Computed values

With r²SCAN+rVV10, we obtain for monoclinic Ba2(ClO2)4·7H2O (C2/c) a distance to the convex hull of 135 meV/atom, a cohesion energy of 3.48 eV/atom and a theoretical density of 2.92 g/cm^3.
Calculations on AgInMoO5 (C2/c) with r²SCAN+SOC yield a r2SCAN-calculated gap including spin-orbit effects of 1.94 eV.
Calculations on melt-quenched amorphous Se41As33Sb26 with r²SCAN+rVV10 (remark: a learned potential made the glass) yield a harmonic heat capacity at 100 K of 0.206 J/g·K, a harmonic heat capacity at 150 K of 0.241 J/g·K, a harmonic heat capacity at 200 K of 0.257 J/g·K, a harmonic heat capacity at 250 K of 0.265 J/g·K, a harmonic heat capacity at 300 K of 0.270 J/g·K and a harmonic heat capacity at 400 K of 0.274 J/g·K.
With r²SCAN+rVV10, we obtain for C13H14N4O5 (P-1) a Bader volume averaged over C sites of 9.3 Å3, a Bader volume averaged over H sites of 5.5 Å3, a Bader volume averaged over O sites of 16.1 Å3 and a Bader volume averaged over N sites of 9.4 Å3.
With DFT-HSE06, we obtain for Li on Sr's site in SrMg2Sb2 (P-3m1) an ε(0/1−) − Ev of 0.04 eV and an Ec − ε(0/1−) of 1.47 eV.
Calculations on orthorhombic CrCoNi (Imm2) with DFT-r2SCAN yield a heat of formation of 0.14 eV/atom.
Calculations on triclinic C12H6Cl2N4O5 (P-1) with r²SCAN+rVV10 shifted to the HSE06 gap yield a 589 nm refractive index along an indicatrix axis inclined at 41° to b of 1.60, a real part of the refractive index at 589 nm with the electric field 21° off the a axis of 2.02 and a refractive index at 589 nm at 44° to the c axis of 2.35.
With r²SCAN+U and HSE06, we obtain for monoclinic VP2O7 (P21) a stiffness coefficient c44 of 79.6 GPa, a stiffness coefficient c55 of 38.8 GPa, a stiffness coefficient c66 of 58.3 GPa, a stiffness coefficient c15 of -26.7 GPa, a stiffness coefficient c25 of -38.3 GPa and a stiffness coefficient c35 of -22.7 GPa.
With DFT-r2SCAN, we obtain for tetragonal Sc5RuAu4 (P4/mmm) a reflectivity (450 nm) of 34 %, a reflectivity (550 nm) of 40 %, a reflectivity (633 nm) of 44 % and a reflectivity (650 nm) of 46 %.
With r²SCAN+rVV10, we obtain for trigonal CsInGa2Cl8 (P-3) an energy separation between the two highest valence bands of 1.32 eV.
Calculations on rhombohedral Lu2ZrN2 (R-3m) with r²SCAN+rVV10 yield a density of states within about 0.2 eV of the Fermi energy of 0.439 states/eV per atom.
With r²SCAN+rVV10, we obtain for triclinic C20H34N4O4S2 (P-1) a mean atomic volume of 8.7 Å^3/atom.
With r²SCAN+rVV10, we obtain for cubic PbSe(111) covered by trigonal TiTe2(0001) (remark: this method failed a lab check: work of separation) an interfacial work of separation of 0.265 J m⁻².
With DFT-r2SCAN, we obtain for orthorhombic Hf3FeC (Cmcm) a ρ × λ (worst axis) of 60.3 ×10⁻¹⁶ Ω m².
With r²SCAN+rVV10, we obtain for melt-quenched amorphous As50Te35Sn15 (remark: a learned potential made the glass) a mass per unit volume of 5.54 g/cm^3.
Calculations on trigonal ordered Sr0.5Ca0.5TaNbO6 (P-3) with r²SCANh yield a computed band-gap energy of 5.41 eV.
With DFT-r2SCAN, we obtain for tetragonal ordered Hf0.5Ti0.5SiO4 (I-4m2) a heat of formation of -3.23 eV/atom.
With DFT-r2SCAN, we obtain for orthorhombic Mg8RhIr2 (Immm) a CIELAB lightness L* of 81, a colour parameter a* of -2, a CIELAB b* of 7 and a chroma C* of 7.
With HSE06+SOC, we obtain for hole transport in monoclinic Mg2TaN3 (C2/m) a maximum power factor divided by relaxation time at 300 K with a Seebeck coefficient magnitude of at least 100 μV/K of 10 ×10¹⁰ W/(m K² s).
Calculations on monoclinic C9H7BrN2O4 (P21) with r²SCAN+rVV10 yield a stiffness coefficient c46 of 2.7 GPa.
Calculations on trigonal BaZrTeO6 (P-31c) with DFT-r2SCAN yield an in-plane (ab) electron effective mass of 0.59 m₀ and an electron effective mass along c of 3.7 m₀.
Calculations on Te-site Sb (Sb_Te) (site 3 of 4) in triclinic Cd5ZnS2Te4 (P1) (substitution level 1/8) with r²SCAN+rVV10+SOC (remark: doubtful: it includes the strain energy of another functional's geometry) yield a substitution energy E_sub of 1.58 eV.
Calculations on the (101) face of tetragonal VCr4Al (P4/mmm) (5.5-Å-thick slab) with PBEsol+DMFT yield a highest long-lived on-site d-electron moment in the paramagnetic (PM) phase of 0.409 μ_B, a max. instantaneous d moment of 2.133 μ_B and an effective mass enhancement of 1.330.
With DFT-r2SCAN, we obtain for trigonal Li14P2O3N6 (P-3) (at 600 kelvin) a phonon frequency at which cumulative κ_lat reaches 50% of the total of 114 cm^-1 and a phonon frequency at which cumulative κ_lat reaches 90% of the total of 274 cm^-1.
With r²SCAN+SOC, we obtain for the (010) face of monoclinic AuZn5 (P21/m) (12.0-Å-thick slab) (remark: doubtful) a density of states within about 0.2 eV of the Fermi energy of 0.255 states/eV per atom.
Calculations on the (010) face of monoclinic Pt5In (C2/m) (8.5-Å-thick slab) with DFT-HSE06 (remark: doubtful: it includes the strain energy of another functional's geometry) yield a surface energy per unit area of 1.98 J m⁻².
With r²SCAN with HSE06 band edges, we obtain for a missing In atom (V_In) in spinel zinc indium sulfide (at the allowed chemical potentials that minimize its formation energy) (remark: further charges may be stable) a defect formation energy of the +3 charge state for EF at the valence band edge of 0.29 eV, a defect formation energy of the +2 charge state for EF at the valence band edge of 0.78 eV, a defect formation energy of the +1 charge state for EF at the valence band edge of 1.45 eV, a defect formation energy of the -1 charge state for EF at the valence band edge of 4.00 eV and a defect formation energy of the -3 charge state for EF at the valence band edge of 7.08 eV.
With DFT-r2SCAN, we obtain for orthorhombic ThP2 (Pnma) a stiffness coefficient c44 of 51.1 GPa, a stiffness coefficient c55 of 69.5 GPa and a stiffness coefficient c66 of 81.9 GPa.
With r²SCAN shifted to the HSE06 gap, we obtain for trigonal Cs3TlV2O8 (P-3m1) a refractive index extrapolated to infinite wavelength of 1.91, an optical dielectric constant of 3.64, a RI at 589 nm of 1.96, a zero-frequency electronic birefringence Δn(0) of 0.012, a birefringence at a wavelength of 589 nm of 0.012 and a V-number of 27.
With DFT-PBEsol, we obtain for orthorhombic Ba2RhPdSn4 (Amm2) ((100) plane strained biaxially by -3%) (remark: doubtful: the k-mesh, or the interpolation on it, may be too coarse) a density of states within about 0.2 eV of the Fermi energy of 0.436 states/eV per atom.
With SevenNet-l3i5 (machine-learned potential), we obtain for rhombohedral Sr2Cu3Ge (R-3m) (remark: without LO-TO splitting) an ω_max(Γ) of 145 cm^-1.
Calculations on trigonal AlSnSb (P-3m1) with DFT-HSE06 yield a computed band-gap energy of 0.86 eV.